Calculated properties

| compound | symmetry | theory | calculated direct gap Eg,dir [eV] |
|---|---|---|---|
| GaAgZnSe2S | P1 | GW (G₀W₀@r2SCAN) | 1.479 |